DFT results

Task: estimate the hybrid DFT (HSE06) result for Al2Ag4Mg(0001) (R-3m) (20.8-Å-thick slab).
Answer: density of states within about 0.2 eV of the Fermi energy 0.231 states/eV per atom

Task: estimate the MS-PBEl result for Mg2Y3Sc (P4/mmm) (+3% uniaxial strain along [100]).
Answer: density of states within about 0.2 eV of the Fermi energy 1.501 states/eV per atom